{"formula": "CsMo3O9", "sg": "C2/m", "xc": "r²SCAN+U", "average QTAIM atomic volume of Cs [Å3]": 36.9, "average QTAIM atomic volume of Mo [Å3]": 9.4, "average QTAIM atomic volume of O [Å3]": 15.2}
{"formula": "Fe3Pt3Cu2", "sg": "Immm", "xc": "r2SCAN", "average QTAIM atomic volume of Fe [Å3]": 10.2, "average QTAIM atomic volume of Pt [Å3]": 17.9, "average QTAIM atomic volume of Cu [Å3]": 11.3}
{"formula": "K2NaGaSb2", "sg": "Ibam", "xc": "r²SCAN+rVV10", "average QTAIM atomic volume of K [Å3]": 24.7, "average QTAIM atomic volume of Na [Å3]": 10.4, "average QTAIM atomic volume of Ga [Å3]": 20.4, "average QTAIM atomic volume of Sb [Å3]": 55.7}
{"formula": "IrPdIn2", "sg": "Fm-3m", "xc": "r2SCAN", "average QTAIM atomic volume of Ir [Å3]": 21.4, "average QTAIM atomic volume of Pd [Å3]": 17.3, "average QTAIM atomic volume of In [Å3]": 14.9}
{"formula": "CaMg14TiO16", "sg": "P4/mmm", "xc": "r²SCAN+U", "average QTAIM atomic volume of Ca [Å3]": 9.7, "average QTAIM atomic volume of Mg [Å3]": 4.6, "average QTAIM atomic volume of Ti [Å3]": 9.6, "average QTAIM atomic volume of O [Å3]": 14.3}
{"formula": "ZrSe2S", "sg": "P21/m", "xc": "r²SCAN+rVV10", "average QTAIM atomic volume of Zr [Å3]": 12.8, "average QTAIM atomic volume of Se [Å3]": 27.2, "average QTAIM atomic volume of S [Å3]": 26.6}
{"formula": "PdPtBi4", "sg": "P21/c", "xc": "r²SCAN+rVV10", "average QTAIM atomic volume of Pd [Å3]": 20.9, "average QTAIM atomic volume of Pt [Å3]": 24.0, "average QTAIM atomic volume of Bi [Å3]": 27.0}
{"formula": "YCo4B4", "sg": "P42/n", "xc": "r2SCAN", "average QTAIM atomic volume of Y [Å3]": 13.5, "average QTAIM atomic volume of Co [Å3]": 10.6, "average QTAIM atomic volume of B [Å3]": 8.6}
{"formula": "CuFe(PO4)2", "sg": "P1", "xc": "r²SCAN+U", "average QTAIM atomic volume of Cu [Å3]": 9.5, "average QTAIM atomic volume of Fe [Å3]": 7.4, "average QTAIM atomic volume of P [Å3]": 2.8, "average QTAIM atomic volume of O [Å3]": 14.7}
{"formula": "Y2PtGa", "sg": "P21/m", "xc": "r2SCAN", "average QTAIM atomic volume of Y [Å3]": 16.4, "average QTAIM atomic volume of Pt [Å3]": 32.1, "average QTAIM atomic volume of Ga [Å3]": 26.9}
{"formula": "BaSb2", "sg": "P21/m", "xc": "r²SCAN+rVV10", "average QTAIM atomic volume of Ba [Å3]": 28.5, "average QTAIM atomic volume of Sb [Å3]": 38.7}
{"formula": "C5H4CaN2O5", "sg": "P21/c", "xc": "r²SCAN+rVV10", "average QTAIM atomic volume of Ca [Å3]": 12.1, "average QTAIM atomic volume of C [Å3]": 6.8, "average QTAIM atomic volume of O [Å3]": 15.8, "average QTAIM atomic volume of N [Å3]": 13.1, "average QTAIM atomic volume of H [Å3]": 2.6}
{"formula": "LiAlS3O6Cl4", "sg": "Pnma", "xc": "r²SCAN+rVV10", "average QTAIM atomic volume of Li [Å3]": 3.1, "average QTAIM atomic volume of Al [Å3]": 4.5, "average QTAIM atomic volume of S [Å3]": 15.1, "average QTAIM atomic volume of Cl [Å3]": 33.8, "average QTAIM atomic volume of O [Å3]": 17.8}
{"formula": "CaAgGe2O6", "sg": "C2/c", "xc": "r2SCAN", "average QTAIM atomic volume of Ag [Å3]": 17.2, "average QTAIM atomic volume of Ca [Å3]": 11.5, "average QTAIM atomic volume of Ge [Å3]": 8.0, "average QTAIM atomic volume of O [Å3]": 15.4}
{"formula": "MgGa3Al2", "sg": "Cmmm", "xc": "r2SCAN", "average QTAIM atomic volume of Mg [Å3]": 6.1, "average QTAIM atomic volume of Ga [Å3]": 21.9, "average QTAIM atomic volume of Al [Å3]": 15.8}
{"formula": "HfNb2Zn6", "sg": "R-3m", "xc": "r2SCAN", "average QTAIM atomic volume of Hf [Å3]": 14.8, "average QTAIM atomic volume of Nb [Å3]": 16.4, "average QTAIM atomic volume of Zn [Å3]": 15.5}
{"formula": "MnPd14Zn", "sg": "Amm2", "xc": "r2SCAN", "average QTAIM atomic volume of Mn [Å3]": 10.8, "average QTAIM atomic volume of Pd [Å3]": 15.4, "average QTAIM atomic volume of Zn [Å3]": 11.5}
{"formula": "CsK2MnBr5", "sg": "I4/mcm", "xc": "r²SCAN+U+rVV10", "average QTAIM atomic volume of Cs [Å3]": 37.6, "average QTAIM atomic volume of K [Å3]": 21.6, "average QTAIM atomic volume of Mn [Å3]": 14.8, "average QTAIM atomic volume of Br [Å3]": 41.2}
{"formula": "Y4Zr3O12", "sg": "P1", "xc": "r2SCAN", "average QTAIM atomic volume of Y [Å3]": 12.3, "average QTAIM atomic volume of Zr [Å3]": 10.3, "average QTAIM atomic volume of O [Å3]": 14.1}
{"formula": "defect chalcopyrite cadmium gallium telluride", "sg": "I-4", "xc": "r²SCAN+rVV10", "average QTAIM atomic volume of Cd [Å3]": 24.1, "average QTAIM atomic volume of Ga [Å3]": 18.2, "average QTAIM atomic volume of Te [Å3]": 40.8}
{"formula": "NiCu6Au", "sg": "P4/mmm", "xc": "r2SCAN", "average QTAIM atomic volume of Ni [Å3]": 11.6, "average QTAIM atomic volume of Cu [Å3]": 11.2, "average QTAIM atomic volume of Au [Å3]": 17.8}
{"formula": "Ga4SnTe7", "sg": "Pc", "xc": "r²SCAN+rVV10", "average QTAIM atomic volume of Ga [Å3]": 17.9, "average QTAIM atomic volume of Sn [Å3]": 36.1, "average QTAIM atomic volume of Te [Å3]": 41.6}
{"formula": "BaMgPd2", "sg": "Pmmn", "xc": "r2SCAN", "average QTAIM atomic volume of Ba [Å3]": 29.7, "average QTAIM atomic volume of Mg [Å3]": 8.5, "average QTAIM atomic volume of Pd [Å3]": 31.3}
{"formula": "Ag2Zn3Al3", "sg": "C2/m", "xc": "r2SCAN", "average QTAIM atomic volume of Ag [Å3]": 20.5, "average QTAIM atomic volume of Zn [Å3]": 15.6, "average QTAIM atomic volume of Al [Å3]": 13.4}
{"formula": "NaBiSn2Br8", "sg": "P2/m", "xc": "r²SCAN+rVV10", "average QTAIM atomic volume of Na [Å3]": 9.7, "average QTAIM atomic volume of Bi [Å3]": 22.2, "average QTAIM atomic volume of Sn [Å3]": 23.5, "average QTAIM atomic volume of Br [Å3]": 40.1}
{"formula": "Cs5V2Cl12", "sg": "P-1", "xc": "r²SCAN+U+rVV10", "average QTAIM atomic volume of Cs [Å3]": 38.2, "average QTAIM atomic volume of V [Å3]": 8.9, "average QTAIM atomic volume of Cl [Å3]": 32.2}
{"formula": "Sn2O(CO3)", "sg": "P212121", "xc": "r2SCAN", "average QTAIM atomic volume of Sn [Å3]": 26.2, "average QTAIM atomic volume of C [Å3]": 3.4, "average QTAIM atomic volume of O [Å3]": 14.7}
{"formula": "SrAg7F12", "sg": "Cm", "xc": "r2SCAN", "average QTAIM atomic volume of Ag [Å3]": 18.2, "average QTAIM atomic volume of Sr [Å3]": 16.5, "average QTAIM atomic volume of F [Å3]": 13.1}
{"formula": "tetragonal Rb2KScF6", "xc": "r2SCAN", "average QTAIM atomic volume of Rb [Å3]": 26.8, "average QTAIM atomic volume of K [Å3]": 18.2, "average QTAIM atomic volume of Sc [Å3]": 8.0, "average QTAIM atomic volume of F [Å3]": 16.9}
{"formula": "Mg2Zn4Ga5", "sg": "Immm", "xc": "r2SCAN", "average QTAIM atomic volume of Mg [Å3]": 7.0, "average QTAIM atomic volume of Zn [Å3]": 19.3, "average QTAIM atomic volume of Ga [Å3]": 19.6}
{"formula": "C26H16N6", "sg": "P-1", "xc": "r²SCAN+rVV10", "average QTAIM atomic volume of C [Å3]": 10.2, "average QTAIM atomic volume of H [Å3]": 6.3, "average QTAIM atomic volume of N [Å3]": 22.7}
{"formula": "LaRuRhSi2", "sg": "I-4m2", "xc": "r2SCAN", "average QTAIM atomic volume of La [Å3]": 20.4, "average QTAIM atomic volume of Ru [Å3]": 19.3, "average QTAIM atomic volume of Rh [Å3]": 19.2, "average QTAIM atomic volume of Si [Å3]": 15.0}